According to phonons alone in PBEsol, at 300 K, orthorhombic Ba2Bi3 (space group Immm) has a mean free path of electrons at 300 K of 3.8 nm.
According to DFT-PBEsol, cubic carbon (space group Fd-3m) ((001) biaxial strain, ε = +1%) has a hole mass (harmonic mean over directions) of 0.334 m_e, an energy relative to the unstrained cell of 3.901 meV/atom and a mean in-plane stress, positive in tension of 11.30 GPa. Measurements on C (diamond, Fd-3m) find a hole mass of 1.1 m_e (single crystal, effective mass from Hall data, natural p-type, Hall measurements).
According to the RPA on formation and cohesion (on PBEsol's orbitals), rhombohedral nickel monotelluride (space group R-3m) has a formation energy by the RPA of -0.16 eV per atom. In the lab, NiTe (P63/mmc) shows a formation enthalpy of -38 kJ/mol (298 K).
At the DFT-r2SCAN level, orthorhombic C4IrSc3 (space group Immm) shows a least plasma energy over polarisations of 1.61 eV, a share of sunlight that a flat surface absorbs of 57 %, a plasmonic quality −ε1/ε2 at 633 nm of 0.00, a reflectance at 633 nm of 37 % and a share of daylight that a film 10 nm thick passes of 31 %.
At the DFT-HSE06 level, tetragonal Cs5I2Sb (space group P4/mmm) shows a computed band gap of 0.47 eV.
According to DFT-PBE, MoAl12 (space group Im-3) has a lattice constant a of 7.584 Å, a density of 3.196 g/cm³, a mean distance to the nearest neighbour of 2.733 Å and a shortest distance between two atoms of 2.733 Å. Experiment gives MoAl12 (Im-3) a = 7.575 Å (body-centred cubic) and a density of 3.28 g/cm³ (pycnometric).
According to DFT-PBEsol, ScTaO4 (space group Cmmm) (-3% biaxial strain in the (100) plane) has a lowest optical phonon at the zone centre (negative if imaginary) of 84.52 cm⁻¹ and a mean electronic relative permittivity of 5.406.
According to PET-OMat-S (machine-learned potential), the (10-10) face of 2H-carborundum (space group P6_3mc) (d_slab = 5.3 Å, hydrogen termination) has a surface energy relative to the bulk and H2 molecules of -0.158 J/m².
At the DFT-r2SCAN level, Y2SiO4(CN2) (space group P-1) shows an electronic permittivity of 3.72.
At the r2SCAN+U level, ZnMnF6 (space group R-3) shows a net moment of 0.38 μB/atom. When it is measured, the saturation moment per atom is 0.359 μB (LiSbF6 type, 4.2 K, magnetization vs 1/H).
According to PBE+D3(BJ), a sheet of trigonal Ga2SeTe (space group P3m1) (1 monolayer) has a cleavage energy of 0.31 J/m2.
According to r2SCAN+rVV10, monoclinic Hf2KS4 (space group P2/m) has a volume of 24.6 Å³/atom.
According to DFT-r2SCAN, orthorhombic aluminum oxide iodide (space group Pca2_1) has a density-of-states mass of the electrons of 0.37 mₑ, an electron mass in the lightest direction of 0.32 mₑ, an electron mass in the heaviest direction of 0.42 mₑ, an electrons' distance to the next band at their edge of 2.13 eV, a density-of-states mass of the holes of 2.10 mₑ and a hole mass in the lightest direction of 0.49 mₑ.
According to r2SCAN+rVV10, BaAlI7 (space group P-421m) has a volume of 50.8 Å³/atom.
According to r2SCAN+rVV10, NaMgPO4 (space group Pna21) has a net moment of 0.00 μB/atom.
At the DFT-r2SCAN level, tetragonal Pd3Pt (space group I4/mmm) shows a largest atomic moment of 0.56 μB, a magnetisation of 0.35 T, a size of the spin polarisation at Fermi level of 56 % and a lead of parallel spins over the best other order of 11 meV per magnetic atom.